rhombohedral RbZn₃ScS₅ in R3m, No. 160 by r²SCAN -> ε_elec from r2SCAN 5.35